First-principles data

Compound & Space group & Method & Remark & Computed onset above band gap [eV] & Onset of direct absorption at 10 per μm [eV] & Direct absorption at 589 nm [per μm] & Efficiency of an ideal solar cell 0.5 μm thick by direct absorption [%] \\
\hline
orthorhombic Li1 Lu1 Rb2 Sb2 & #72 & r²SCAN+rVV10 shifted to the HSE06 gap & - & 0.61 & 2.48 & 0.40 & 16.2 \\
rhombohedral Cs1 Pt2 S3 & #166 & r²SCAN+rVV10 shifted to the HSE06 gap & - & 0.04 & 2.54 & 0.00 & 17.5 \\
orthorhombic Pr2 S5 Sn1 & #55 & r²SCAN shifted to the HSE06 gap & 4f levels left out & 0.17 & 2.39 & 5.4 & 15.5 \\
Rb2Pu2ZrTe6 & C2/m & r²SCAN+rVV10 shifted to the HSE06 gap & - & 0.44 & 2.21 & 4.2 & 20.4 \\